Computed values

Compound	Space group	Method	Volume [Å³/atom]
tungsten sulfoselenide (WSeS)	Pnma, no. 62	DFT (r2SCAN)	20.6
Co11O9(TeO3)2	P-1, no. 2	r2SCAN+U+rVV10	11.4
Ti8Ga2C3N3	P-3m1	DFT (r2SCAN)	11.5
Ta7Pt	I4/mmm, no. 139	PET-MAD-S 1.6 (machine-learned potential)	17.5
WMnRh6	P4/mmm, no. 123	DFT (r2SCAN)	13.9
W5Re3	P-4m2, no. 115	DFT (r2SCAN)	15.6
Ag2ZnSiTe4	I-4	vdW-DF-C09	29.2
BaMg2Ga6	Immm	PET-OMat-S (machine-learned potential)	22.8
Rb3ScV2O8	P-3m1, no. 164	DFT (r2SCAN)	16.4
LaNi2H6	P6/mmm	DFT (r2SCAN)	8.4
hafnium trisulfide (HfS3)	P21/m, no. 11	r2SCAN+D3(BJ)	20.2
LiSeAsS	Pm, no. 6	PET-MAD-S 1.6 (machine-learned potential)	20.9